rhombohedral AlS (space group R3m) by r2SCAN+rVV10 → density 2.25 g/cm³, energy above competing phases 40 meV/atom, cohesive energy 4.42 eV/atom
monoclinic Na2Zn(OH)4 (space group P21/c) by r2SCAN → mean on site force constant (Na) 59 N/m, mean on site force constant (Zn) 200 N/m, mean on site force constant (O) 351 N/m, mean on site force constant (H) 272 N/m
Ti5Ga2P2 (space group Cmce) by r2SCAN → mean Bader charge (Ti) 1.23 e, mean Bader charge (Ga) -1.31 e, mean Bader charge (P) -1.77 e
CaF2-type CoSi2 by r2SCAN → superconducting temperature at other mu star (0.10) 1.0 K, superconducting temperature at other mu star (0.16) 0.12 K
orthorhombic Ba4RhIr2O10 (space group Cmc21) by r2SCAN shifted to the HSE06 gap → refractive index at long wavelengths 2.90, electronic permittivity 8.39, refractive index at 589 nm 3.86, birefringence at long wavelengths 0.497, birefringence at 589 nm 2.114, onset of direct absorption at 1 per μm 1.33 eV
Y3Mg3ZnGa2 (space group P-62m) by r2SCAN → states at the Fermi level per eV per atom of its element (Y 4d) 0.60, states at the Fermi level per eV per atom of its element (Zn 3d) 0.004, states at the Fermi level per eV per atom of its element (Ga 4s) 0.005, states at the Fermi level per eV per atom of its element (Ga 4p) 0.43
monoclinic Re3Se4Br (space group P21/c) by r2SCAN → electrons per atom (filled shells, Re 5d) 5.6, band centre from the valence band top (filled shells, Re 5d) -2.97 eV, electrons per atom (filled shells, Se 4p) 4.3, band centre from the valence band top (filled shells, Se 4p) -2.84 eV, electrons per atom (filled shells, Br 4p) 5.3, band centre from the valence band top (filled shells, Br 4p) -2.94 eV
C14H18Cl2CrN2 (space group P-1) by r2SCAN+rVV10 → electron density of states mass 2.3 m_e, effective density of conduction states at 300 K 8.7e+19 per cm³, distance to the next conduction band of its spin 0.16 eV, distance to the conduction bottom of the other spin 0.11 eV, hole density of states mass 13 m_e, effective density of valence states at 300 K 1.1e+21 per cm³
monoclinic NaZnPO4 (space group P21/c) by r2SCAN → static dielectric constant 5
tetragonal YPdAl5 (space group P4/mmm) by v2-sregTM → density of states within about 0.2 eV of the Fermi level 0.311 states/eV per atom
Cs5AsP4Se12 (space group P42/m) by r2SCAN with spin–orbit coupling → r2SCAN gap with the coupling 1.79 eV
trigonal InSnTe3 (space group P-31m) by HSE06 → computed least direct gap 0.98 eV, computed band gap with spin-orbit coupling 0.61 eV, computed least direct gap with spin-orbit coupling 0.74 eV
SrPd2Al9 (space group I41/amd), (101) surface, ending in Sr over 2 Al and, on the other side, ending in 2 Al over 2 Al and 3 Al by r2SCAN → mean surface energy 0.84 J/m², mean tensile surface stress averaged over directions 1.2 N/m
Bi24HfSb7Se48 (space group Cm) by r2SCAN+rVV10 → bulk modulus 30 GPa
monoclinic Mg4InGaAs2N8 (space group Pm) by PBEsol → mean electron effective mass 0.21 electron masses
ilmenite-type MnGeO3 (space group R-3) by r2SCAN+U → bulk modulus 184 GPa
CuMg2(PO4)2 (space group P-1) by r2SCAN → hole mass (at 13° from a) 3.6 m_e, hole mass (at 17° from the normal to the ac plane) 9.0 m_e, hole mass (at 15° from c) 20 m_e
olivine-type Mg2SiS4 (space group Pnma), Si on Mg's site, site 4a at 0 0 0 by r2SCAN with HSE06 band edges → unpaired electrons (charge +2) 0.00, unpaired electrons (charge +1) 1, unpaired electrons (charge 0) 0.00
monoclinic K2CeAu2Se4 (space group C2/m) by r2SCAN+rVV10 → nearest neighbours (Au–Se) 2.58 Å, nearest neighbours (Ce–Se) 2.88 Å, nearest neighbours (K–Se) 3.28 Å
monoclinic Zn3V2Si4O14 (space group C2/c) by r2SCAN+U → energy above hull 90 meV/atom, density 4.08 g/cm³
zinc-blende ZnSe, Ta atom occupying a Zn lattice site by DD-RSH-CAM → transition level above valence band (+3/+2) 0.66 eV, transition level below conduction band (+3/+2) 2.40 eV, transition level above valence band (+2/+1) 1.13 eV, transition level below conduction band (+2/+1) 1.93 eV
orthorhombic Ti3VC3(110) (space group Cmcm), a half layer of TiC termination above V by r2SCAN → work function 3.2 eV
orthorhombic SrMgSi (space group Pnma), temperature: 600 K by r2SCAN → frequency below which heat is carried (50%) 52 cm-1, frequency below which heat is carried (90%) 165 cm-1
Y6Au5Ga (space group Immm) by r2SCAN → states at Fermi level with spin-orbit coupling 0.52 per eV per atom